Calculated properties

According to r2SCAN + SOC, Ca2Bi2O2Se3 in C2/m (remark: The undoped crystal's own electrons and holes change the coefficient by 10 μV/K or more up to 10¹⁸ per cm³ at 900 K, and the second set's often at heavier doping and lower temperature too. Those values hang on the gap, and on giving electrons and holes the same relaxation time. r2SCAN usually makes a gap too narrow. HSE06 gives these bands a gap of 0.97 eV) has an undoped thermopower S at 600 K with relaxation time inversely proportional to the DOS of 593 uV/K and an undoped thermopower S at 900 K with relaxation time inversely proportional to the DOS of 413 uV/K.